First-principles data

At the r2SCAN+rVV10 with HSE06 band edges level, an aluminum dopant on a magnesium site in MgCd4Te5 in R3m, rhombohedral (at the chemical potential limit most favorable to the defect) shows a formation energy for EF in the middle of the band gap of 0.01 eV.

At the r2SCAN with HSE06 band edges level, a fluorine dopant on an oxygen site in Ba2LaBiO6 in C2/m, monoclinic (most favourable growth environment for this defect, position 4i, (x, y, z) = (0.27, 0, 0.19)) (remark: further charges may be stable) shows a formation energy for EF in the middle of the band gap of 0.25 eV.

At the r2SCAN with HSE06 band edges level, Cl on S's site in YPS in Pnma (site 4c at 0.49 0.25 0.69, in the growth that favours it most) shows a formation energy for EF in the middle of the band gap of -0.12 eV.

According to r2SCAN with HSE06 band edges, a vacant sulfur site in wurtzite-stannite Cu2ZnGeS4 in Pmn21, orthorhombic (Wyckoff site 4b, x = 0.24, y = 0.84, z = 0.87, growth conditions minimizing the defect formation energy) (remark: further charges may be stable) has a formation energy for EF in the middle of the band gap of 1.78 eV.

At the r2SCAN+rVV10 with HSE06 band edges level, a cobalt dopant on an aluminum site in Sr3AlAs3 in Cmce, orthorhombic (at the chemical potential limit most favorable to the defect) shows a formation energy for EF in the middle of the band gap of 0.58 eV.

According to r2SCAN with HSE06 band edges, a vacant gallium site in ZnGaAsS in R3m, rhombohedral (at the chemical potential limit most favorable to the defect) (remark: further charges may be stable) has a formation energy for EF in the middle of the band gap of 2.19 eV.

According to r2SCAN with HSE06 band edges, a cobalt dopant on a scandium site in wolframite-type ScTaO4 in P2/c, monoclinic (at the chemical potential limit most favorable to the defect) has a formation energy for EF in the middle of the band gap of 0.34 eV.

According to r2SCAN+rVV10 with HSE06 band edges, a selenium dopant on an arsenic site in Ge2SiAs3 in C2/m, monoclinic (most favourable growth environment for this defect, position 4i, (x, y, z) = (0.34, 0, 0.33)) has a formation energy for EF in the middle of the band gap of 0.96 eV.

At the r2SCAN+rVV10 with HSE06 band edges level, Li on Hg's site in HgZn2Se3 in Cc (in the growth that favours it most) shows a formation energy for EF in the middle of the band gap of 0.14 eV.

At the r2SCAN+rVV10 with HSE06 band edges level, a fluorine dopant on a tellurium site in InGa2Te3 in C2/m, monoclinic (most favourable growth environment for this defect, position 4i, (x, y, z) = (0.47, 0, 0.68)) (remark: further charges may be stable) shows a formation energy for EF in the middle of the band gap of 1.04 eV.

According to r2SCAN with HSE06 band edges, a phosphorus dopant on a silicon site in Ho2Si4CN6 in P21/c, monoclinic (site 4e, (x, y, z) = (0.5, 0.52, 0.25), μ limit with the lowest defect E_form) (remark: further charges may be stable) has a formation energy for EF in the middle of the band gap of 0.93 eV.

At the r2SCAN with HSE06 band edges level, a fluorine dopant on a sulfur site in Y2S3 in Pnma, orthorhombic (Wyckoff 4c, x = 0.27, y = 0.25, z = 0.19, in the chemical potential limit that most favors the defect) shows a formation energy for EF in the middle of the band gap of -0.43 eV.

According to r2SCAN+rVV10 with HSE06 band edges, a sulfur-on-cadmium antisite defect in Cd4SeS3 in Pmn21, orthorhombic (2a site, fractional coordinates 0, 0.82, 0.48, growth limit where the defect forms most readily) has a formation energy for EF in the middle of the band gap of 2.21 eV.

According to r2SCAN+rVV10 with HSE06 band edges, interstitial rubidium in Rb2Mg5As4 in Cmcm, orthorhombic (at the chemical potential limit most favorable to the defect) has a formation energy for EF in the middle of the band gap of 2.68 eV.

At the r2SCAN+rVV10 with HSE06 band edges level, a lithium dopant on a magnesium site in MgCdTe2 in P-4m2, tetragonal (at the chemical potential limit most favorable to the defect) (remark: further charges may be stable) shows a formation energy for EF in the middle of the band gap of 0.22 eV.

According to r2SCAN with HSE06 band edges, Al on Sn's site in Mg2SnGeP4 in I-4 (in the growth that favours it most) (remark: further charges may be stable) has a formation energy for EF in the middle of the band gap of 0.42 eV.

According to r2SCAN with HSE06 band edges, a dysprosium dopant on a tin site in TiSn3O8 in Immm, orthorhombic (Wyckoff site 2b, x = 0, y = 0.5, z = 0.5, growth conditions minimizing the defect formation energy) (remark: further charges may be stable) has a formation energy for EF in the middle of the band gap of 1.21 eV.

At the r2SCAN with HSE06 band edges level, an aluminum dopant on a silicon site in BaBe2Si2O7 in Pmn21, orthorhombic (at the chemical potential limit most favorable to the defect) shows a formation energy for EF in the middle of the band gap of -0.23 eV.

According to r2SCAN+rVV10 with HSE06 band edges, a vacant selenium site in AgMg2InSe4 in Cm, monoclinic (2a site, fractional coordinates 0.41, 0, 0.78, growth limit where the defect forms most readily) (remark: further charges may be stable) has a formation energy for EF in the middle of the band gap of 1.06 eV.

According to r2SCAN with HSE06 band edges, a nitrogen dopant on an oxygen site in high-temperature BaGeO3 (4a site, fractional coordinates 0.21, 0.29, 0.95, growth limit where the defect forms most readily) (remark: further charges may be stable) has a formation energy for EF in the middle of the band gap of 2.46 eV.

According to r2SCAN+rVV10 with HSE06 band edges, a fluorine dopant on a selenium site in Cd2ZnSe3 in Imm2, orthorhombic (Wyckoff site 2b, x = 0, y = 0.5, z = 0.72, growth conditions minimizing the defect formation energy) (remark: further charges may be stable) has a formation energy for EF in the middle of the band gap of 0.87 eV.

At the r2SCAN with HSE06 band edges level, a fluorine dopant on an oxygen site in huntite-type NdGa3(BO3)4 (site 9e, (x, y, z) = (0.85, 0, 0.5), μ limit with the lowest defect E_form) (remark: further charges may be stable) shows a formation energy for EF in the middle of the band gap of 0.90 eV.

At the r2SCAN with HSE06 band edges level, interstitial oxygen in WSb2O6 in P-1, triclinic (at the chemical potential limit most favorable to the defect) (remark: further charges may be stable) shows a formation energy for EF in the middle of the band gap of 2.28 eV.

At the r2SCAN+rVV10 with HSE06 band edges level, interstitial potassium in KCuS in Pnma, orthorhombic (at the chemical potential limit most favorable to the defect) shows a formation energy for EF in the middle of the band gap of 0.94 eV.

At the r2SCAN with HSE06 band edges level, a magnesium-on-strontium antisite defect in Sr2MgH6 in P-3m1, trigonal (at the chemical potentials of the host's decomposition phases) shows a formation energy for EF in the middle of the band gap of 1.11 eV.

According to r2SCAN+rVV10 with HSE06 band edges, a sulfur dopant on a nitrogen site in C9H7AgN2 in P21, monoclinic (2a site (0.02, 0.51, 0.29), in equilibrium with the host's decomposition products) has a formation energy for EF in the middle of the band gap of 2.25 eV.

At the r2SCAN with HSE06 band edges level, F on O's site in Mg2ZnO3 in P-3m1 (site 2d at 1/3 2/3 0.83, in the growth that favours it most) (remark: further charges may be stable) shows a formation energy for EF in the middle of the band gap of 0.06 eV.

At the r2SCAN+rVV10 with HSE06 band edges level, a vacant selenium site in Cd4TeSe2S in I-42m, tetragonal (at the chemical potential limit most favorable to the defect) (remark: further charges may be stable) shows a formation energy for EF in the middle of the band gap of 1.29 eV.

At the r2SCAN with HSE06 band edges level, a chlorine dopant on a sulfur site in SrLa2S2F4 in I4/mmm, tetragonal (at the chemical potential limit most favorable to the defect) (remark: further charges may be stable) shows a formation energy for EF in the middle of the band gap of -1.00 eV.

At the r2SCAN with HSE06 band edges level, Cu vacancy in Y3CuGeS7 in P63 (in the growth that favours it most) shows a formation energy for EF in the middle of the band gap of -0.17 eV.

At the r2SCAN with HSE06 band edges level, interstitial nitrogen in c-Zr3N4 in I-43d, cubic (at the chemical potentials of the host's decomposition phases) (remark: further charges may be stable) shows a formation energy for EF in the middle of the band gap of 3.67 eV.

At the r2SCAN+rVV10 with HSE06 band edges level, a thallium dopant on a lead site in PbIBr in Pnma, orthorhombic (at the chemical potential limit most favorable to the defect) shows a formation energy for EF in the middle of the band gap of 0.67 eV.